Simulation summary

- Sc6FeAg2 [Amm2]: r2SCAN (remark: elastically unstable) theoretical density 4.71 g cm⁻³
- Na₂PbVBr₆ [R3]: r2SCAN+U+rVV10 distance to the convex hull 53 meV per atom, theoretical density 4.46 g cm⁻³, DFT+SOC formation energy -1.316 eV atom⁻¹